| compound | space group | method | ΔE(VB1–VB2) [eV] |
|---|---|---|---|
| BaZr2O5 | C2/m | r²SCAN | 0.31 |
| rhombohedral Tl3F4 | R-3m, no. 166 | r²SCAN | 0.00 |
| monoclinic PbAl2GeO6 | C2/c, no. 15 | r²SCAN | 0.00 |
| trigonal KLiBe2As2 | P-3m1, no. 164 | r²SCAN | 0.00 |
| C13H12N2O4S2 | P-1 | r²SCAN+rVV10 | 0.21 |
| Cs2Sn2Te2Se | C2/m | r²SCAN+rVV10 | 1.04 |
| KBi3O4Br2 | Amm2 | r²SCAN | 0.19 |
| Ag6TaNbS8 | P-4m2 | r²SCAN+rVV10 | 0.00 |
| orthorhombic MgSnP14 | Pnma, no. 62 | r²SCAN | 0.00 |
| Rb2NbO3F | I4mm | r²SCAN | 0.74 |
| Li2PdF6 | P42/mnm | r²SCAN | 0.00 |
| rhombohedral KTl2TbBr6 | R3, no. 146 | r²SCAN+rVV10 | 0.08 |